- cubic Mg3N2 (magnesium nitride) (Ia-3), (111) face, outermost layer 3 Mg, subsurface 3 Mg and 6 Mg: DFT (r2SCAN) surface energy 1.24 J/m2
- BeMgCd2Te3Se (Cm): DFT-PBEsol (remark: doubtful) εs 10.3